| compound | symmetry | case | theory | remark | result |
|---|---|---|---|---|---|
| Au2Y7S2 | Imm2 | - | r²SCAN | - | N(EF) with SOC 0.52 per eV per atom |
| MgLiFrTeSe | C222_1 | - | r²SCAN | doubtful | hole conductivity effective mass (directional harmonic mean) 1.466 mₑ |
| RbNb2PSe10 | Pc | - | r2SCAN+rVV10 shifted to the HSE06 gap | - | refractive index (589 nm, nearly ⊥ bc plane) 2.76; refractive index for 589 nm light polarised parallel to the b-axis 3.04; principal index of refraction at λ = 589 nm with vibration direction 7° from c 3.11 |
| RbScGeSe3 | P21/m | - | r2SCAN+rVV10 | - | formation energy from the elements -1.35 eV atom⁻¹ |
| FeCo2 | C2/c | under uniaxial strain of -1.2% in the [010] direction | EAM (force field) | - | lowest zone-center optical phonon frequency (negative if imaginary) 93.17 cm⁻¹ |
| CuIr2Rh2 | P-3m1 | 193Ir Mössbauer resonance | r²SCAN | - | Ir IS vs. Ir metal 0.24 mm/s |
| L12 Pd3La | Pm-3m | - | r²SCAN | - | dν/dP of the highest-wavenumber mode 3.3 cm-1/GPa; Grüneisen constant of the highest-frequency vibration 2.60; lowest mode Grüneisen parameter γi, excluding modes below 50 cm-1 2.2; bulk modulus 119 GPa |
| HfSi5N8 | I-4 | (001) plane strained biaxially by +1% | HSE | - | cell length a 6.714 angstrom; lattice constant c 6.487 angstrom; crystal density 4.894 g/cm3; average nearest-neighbor distance ⟨dNN⟩ 1.755 angstrom; distance from nitrogen to the closest atom in its first coordination shell 1.705 angstrom; d_max from N to its first coordination shell 1.816 angstrom |
| Sr4EuCl10 | I4/mmm | - | HSE | - | calculated smallest direct gap 3.92 eV |
| AlGaZn2Zr2 | P-6m2 | - | r²SCAN | - | absorptive part of the interband relative permittivity at 3 eV 14; absorptive part of the interband relative permittivity at 5 eV 13 |
| Tl7Er | Fm-3m | (110)-oriented surface | r2SCAN+rVV10 | - | E_vac − EF 3.79 eV |
| BiCoZr | F-43m | (100)-oriented surface, top layer half a plane of Co, then ZrBi | r²SCAN | - | occupied surface-state energy relative to the VBM 0.70 eV; depth of empty surface states below the conduction band minimum 0.33 eV; mean of the two principal surface stresses (tension positive) 0.4 N/m |
| Al3P2As | P6_3mc | - | PET-MAD-S 1.6+D3(BJ) (machine-learned potential) | - | average volume per atom 21.0 Å^3/atom |
| sodium orthosilicate | P-1 | - | r2SCAN+SOC | - | r²SCAN energy gap with spin-orbit interaction 3.98 eV |
| AlCo2Ca2C | Immm | - | r²SCAN | - | electronic DOS at the Fermi energy 0.49 per eV per atom |
| Y(0001)/rock salt-structured TaN(001) | - | - | r2SCAN+rVV10 | this method failed its lab check | Young's contact angle 0 deg |
| SnHf2SSe5 | P3m1 | - | r2SCAN+D3(BJ) | - | hole conductivity effective mass (directional harmonic mean) 0.305 mₑ |
| AlLi5Cl8 | Cmmm | - | r²SCAN | - | aluminum 3p occupation number per atom 1.6; chlorine 3p occupation number per atom 5.6; normalized first moment of the occupied Cl 3p projected density of states about the VBM -1.40 eV |
| ZnPd4Mg | C2/m | - | r²SCAN | - | Zn quadrupolar coupling constant CQ (absolute value) 2.55 MHz; position of the highest-frequency peak in the zinc NQR spectrum 0.738 MHz |
| 4H-silicon carbide | P6_3mc | H_i–B_Si pair | r²SCAN | at or just beyond a band edge in HSE06 | E(-1/-2) - E_VBM 2.81 eV |
| AlGaZnSiAs4 | I-4 | (102)-oriented surface | r²SCAN | - | γ_surf 0.80 J/m^2 |
| AgYO2 | P6_3/mmc | evaluated at temperature T = 600 K | r²SCAN | - | upper cut-off frequency enclosing 50% of the integrated spectral thermal conductivity κ(ω) 72 cm⁻¹; upper cut-off frequency enclosing 90% of the integrated spectral thermal conductivity κ(ω) 199 cm⁻¹ |
| Rh3NbMg2 | P4/mmm | - | r²SCAN | - | electronic DOS at the Fermi energy 0.33 per eV per atom |
| MnSb2S4 | Pnma | - | r²SCAN | - | largest sphere-integrated spin magnetisation 4.29 μ_B; energy of the lowest competing magnetic order relative to the lowest altermagnetic order -10 meV per magnetic atom |